{"compound": "Ti4TaAg3", "space_group": "#123", "method": "r²SCAN+rVV10", "cell volume (Z = 1) [Å³]": 135.3}
{"compound": "cesium hydrosulfide", "space_group": "#11", "method": "DFT-r2SCAN", "unit cell volume (6 atoms) [Å³]": 186.8}